crystal  space group  case  method  remark  result
CaMn<sub>4</sub>Sb<sub>12</sub> (calcium manganese antimonide)  #204  -  r2SCAN  -  calculated E<sub>g</sub> (with SOC) 0.00 eV
CuAu-ordered GaAlAs2  P-4m2  As vacancy, in the growth that favours it most  r²SCAN with HSE06 band edges  further charges may be stable  defect formation energy of the +3 charge state for E<sub>F</sub> at the valence band edge 1.97 eV; defect formation energy of the +2 charge state for E<sub>F</sub> at the valence band edge 2.12 eV; defect formation energy of the +1 charge state for E<sub>F</sub> at the valence band edge 2.17 eV; defect formation energy of the 0 charge state for E<sub>F</sub> at the valence band edge 3.17 eV; defect formation energy of the -1 charge state for E<sub>F</sub> at the valence band edge 4.31 eV; defect formation energy of the -2 charge state for E<sub>F</sub> at the valence band edge 5.74 eV
NiRh18Zn10B8  P4/mbm  -  r2SCAN  -  local magnetic moment on Ni 1.06 μB
Sr<sub>2</sub>Pt<sub>3</sub>O<sub>8</sub> (strontium platinum oxide)  #166  no spin  r2SCAN  -  density 7.93 g cm⁻³; energy of cohesion 4.83 eV/atom
BiO<sub>14</sub>P<sub>5</sub>  #62  -  r2SCAN  -  electron effective mass 3.10 mₑ
larnite (dicalcium silicate)  -  -  r2SCAN  -  frequency of the most intense IR-active phonon 900 cm-1; integrated intensity of the strongest infrared absorption band 718 km/mol; infrared intensity sum 4677 km/mol; highest longitudinal-optic (LO) polar mode frequency 1059 cm-1
Nb<sub>6</sub>InSb (niobium indium antimonide)  #200  (1 1 0) surface, terminated by a half-occupied layer of InSb over 2 Nb  r2SCAN  -  work function φ 4.06 eV
Cmcm BaPd(010) on P42/mnm MgF2(100)  -  -  r²SCAN+rVV10  -  minimum atom–atom distance between film and substrate 2.65 Å; interface dipole barrier -0.79 eV
As<sub>2</sub>Ca<sub>2</sub>Mg<sub>2</sub>O  #139  free holes  HSE06+SOC  -  Seebeck coefficient (1e+18 cm⁻³ doping, 600 K) 635 μV/K; Seebeck coefficient (1e+19 cm⁻³ doping, 600 K) 438 μV/K; Seebeck coefficient (1e+20 cm⁻³ doping, 600 K) 251 μV/K; Seebeck coefficient (1e+21 cm⁻³ doping, 600 K) 124 μV/K
Mg<sub>2</sub>NiRuGe<sub>2</sub> (magnesium nickel ruthenium germanide)  #72  -  r2SCAN  -  real part of the dielectric function at 633 nm -0.81; imaginary relative permittivity (2nk) at 633 nm 15
YBiO<sub>3</sub> (yttrium bismuth oxide)  #62  CB electrons  r²SCAN+SOC  -  Seebeck coefficient (1e+18 cm⁻³ doping, 300 K) -680 μV/K; Seebeck coefficient (1e+19 cm⁻³ doping, 300 K) -482 μV/K; Seebeck coefficient (1e+20 cm⁻³ doping, 300 K) -288 μV/K; Seebeck coefficient (1e+21 cm⁻³ doping, 300 K) -111 μV/K
CaCu<sub>2</sub>O<sub>2</sub> (calcium copper oxide)  #141  -  r2SCAN  without LO-TO splitting  ω<sub>max</sub>(Γ) 630 cm-1
Nb<sub>6</sub>Co<sub>16</sub>Si<sub>7</sub> (niobium cobalt silicide)  #225  -  r2SCAN  -  shear modulus G 133 GPa; Young's modulus 335 GPa; Poisson ratio 0.26; density 8.10 g cm⁻³; K 229 GPa; A^U 0.00
ClF<sub>27</sub>Ge<sub>4</sub>O<sub>3</sub>Sc<sub>4</sub>  #1  -  r²SCAN+rVV10  -  density 3.17 g cm⁻³; energy relative to the most stable decomposition products 117 meV atom⁻¹; energy of cohesion 4.70 eV/atom
V-Ni-Ga compound V<sub>4</sub>NiGa  #65  (0 1 0) surface, 18.6 Å film  r2SCAN  -  calculated E<sub>gap</sub> 0.00 eV
Mg<sub>6</sub>TiO<sub>8</sub> (magnesium titanium oxide)  #225  -  rigid-ion Morse (force field)  without LO-TO splitting  ω<sub>max</sub>(Γ) 781 cm-1
Ge<sub>2</sub>S<sub>10</sub>Sn<sub>3</sub>  #164  -0.8% biaxial strain in the (0001) plane  rVV10  -  min. optical phonon freq. at Γ (imag. as negative) 16.21 cm-1
CdH<sub>2</sub>IN  #51  -  r²SCAN+rVV10  -  electron effective mass m<sub>e</sub>* along the a direction 0.26 mₑ; electron mass parallel to the b-axis 0.32 mₑ; c-axis electron effective mass 0.33 mₑ
TiSi<sub>2</sub>(010) [Cmcm]/orthorhombic BaPd(010) junction  -  -  r²SCAN+rVV10  -  minimum atom–atom distance between film and substrate 2.40 Å
La-Ir-Ga compound LaIr<sub>2</sub>Ga<sub>2</sub>  #129  -  r2SCAN  -  Ir–Ga nearest-neighbor distance 2.50 Å; La–Ir nearest-neighbor distance 3.26 Å
Si<sub>1−x</sub>Ge<sub>x</sub> (x = 0.375)/Si<sub>0.875</sub>Ge<sub>0.03125</sub>Sn<sub>0.09375</sub> heterostructure, coherently strained to (001)-oriented Ge<sub>0.96875</sub>Sn<sub>0.03125</sub>  -  -  HSE06+SOC  -  CBO (Si<sub>0.875</sub>Ge<sub>0.03125</sub>Sn<sub>0.09375</sub> − Si<sub>0.625</sub>Ge<sub>0.375</sub>) -0.0857 eV; VBO (Si<sub>0.625</sub>Ge<sub>0.375</sub> − Si<sub>0.875</sub>Ge<sub>0.03125</sub>Sn<sub>0.09375</sub>) 0.0718 eV; calculated energy gap of Si<sub>0.625</sub>Ge<sub>0.375</sub> 0.517 eV; calculated energy gap of Si<sub>0.875</sub>Ge<sub>0.03125</sub>Sn<sub>0.09375</sub> 0.504 eV
Cr<sub>2</sub>RuC (chromium ruthenium carbide)  #160  -  r2SCAN  -  DOS at the Fermi level 0.73 per eV per atom
MgZnO<sub>2</sub> (magnesium zinc oxide)  #156  substitutional aluminum on the zinc site, 1 in 9  PET-OMAD-S (machine-learned potential)  -  energy of substitution -2.57 eV
Y<sub>2</sub>Ge<sub>3</sub> (yttrium germanide)  #71  (0 1 1) surface, terminated by a half-occupied layer of Ge over Y  r2SCAN  -  vertical relaxation of surface germanium (negative towards the centre of the slab) -0.63 Å